Computed values

* AgS2O6Cl2 (space group P-1): r2SCAN+rVV10 m*_e (∥ layers) 6.3 m₀, electron effective mass for density of states calculations 13 m₀, CB effective density of states at 300 K 1.2e+21 cm^-3, E(next same-spin CB) − E(lowest CB) 3.56 eV, hole effective mass m_p* 5.5 m₀, in-plane effective mass of holes 3.9 m₀
* ordered CdBr₁.₅Cl₀.₅ (space group Pm): r2SCAN+rVV10 m*_e (∥ layers) 0.31 m₀, electron effective mass for density of states calculations 0.31 m₀, CB effective density of states at 300 K 4.3e+18 cm^-3, spacing of the two lowest CBs 0.57 eV, hole effective mass m_p* 1.9 m₀, in-plane effective mass of holes 2.9 m₀
* PbBi2O4 (space group C2/m): r2SCAN+rVV10 m*_e (∥ layers) 0.90 m₀, electron effective mass for density of states calculations 1.5 m₀, CB effective density of states at 300 K 4.5e+19 cm^-3, spacing of the two lowest CBs 0.32 eV, hole effective mass m_p* 1.6 m₀, in-plane effective mass of holes 1.2 m₀
* U₂O₃Cl₄ (space group C2/m): r2SCAN+rVV10 m*_e (∥ layers) 6.1 m₀, electron effective mass for density of states calculations 10 m₀, CB effective density of states at 300 K 8.4e+20 cm^-3, E(next same-spin CB) − E(lowest CB) 0.00 eV, hole DOS mass m_dh 34 m₀, effective density of states in the valence band at 300 K 5e+21 cm^-3
* PuAuBr₄ (space group C2/c): r2SCAN+rVV10 m*_e (∥ layers) 39 m₀, electron effective mass for density of states calculations 18 m₀, CB effective density of states at 300 K 1.8e+21 cm^-3, E(next same-spin CB) − E(lowest CB) 0.00 eV, hole DOS mass m_dh 29 m₀, effective density of states in the valence band at 300 K 3.8e+21 cm^-3
* MoO2ICl (space group Cc): r2SCAN+rVV10 m*_e (∥ layers) 0.51 m₀, electron effective mass for density of states calculations 2.9 m₀, CB effective density of states at 300 K 1.2e+20 cm^-3, spacing of the two lowest CBs 0.16 eV, hole effective mass m_p* 2.1 m₀, in-plane effective mass of holes 2.6 m₀
* CuF₂ (space group Cmmm): DFT-r2SCAN m*_e (∥ layers) 1.4 m₀, electron effective mass for density of states calculations 2.9 m₀, CB effective density of states at 300 K 1.2e+20 cm^-3, hole effective mass m_p* 3.8 m₀, in-plane effective mass of holes 4.0 m₀, hole DOS mass m_dh 3.9 m₀
* C₈H₆Cl₂HgN₄ (space group P2/c): r2SCAN+rVV10 m*_e (∥ layers) 3.6 m₀, electron effective mass for density of states calculations 4.1 m₀, CB effective density of states at 300 K 2.1e+20 cm^-3, spacing of the two lowest CBs 0.00 eV, hole effective mass m_p* 2.2 m₀, in-plane effective mass of holes 1.5 m₀
* HgLiI₃ (space group Cmc2₁): r2SCAN+rVV10 m*_e (∥ layers) 0.40 m₀, electron effective mass for density of states calculations 0.47 m₀, CB effective density of states at 300 K 8.2e+18 cm^-3, spacing of the two lowest CBs 0.23 eV, hole effective mass m_p* 2.0 m₀, in-plane effective mass of holes 2.3 m₀
* GeO (space group Pbcm): r2SCAN+rVV10 m*_e (∥ layers) 0.45 m₀, electron effective mass for density of states calculations 1.3 m₀, CB effective density of states at 300 K 3.8e+19 cm^-3, spacing of the two lowest CBs 0.00 eV, hole effective mass m_p* 1.8 m₀, in-plane effective mass of holes 3.3 m₀
* C₉H₁₀EuN₃O₉ (space group P1̄): r2SCAN+rVV10 m*_e (∥ layers) 13 m₀, electron effective mass for density of states calculations 8.6 m₀, CB effective density of states at 300 K 6.3e+20 cm^-3, E(next same-spin CB) − E(lowest CB) 0.03 eV, energy offset to the CBM of the other spin channel 3.17 eV, hole effective mass m_p* 9.7 m₀
* GaSI (space group Pca21): r2SCAN+rVV10 m*_e (∥ layers) 0.50 m₀, electron effective mass for density of states calculations 0.50 m₀, CB effective density of states at 300 K 8.8e+18 cm^-3, spacing of the two lowest CBs 0.26 eV, hole effective mass m_p* 2.6 m₀, in-plane effective mass of holes 1.9 m₀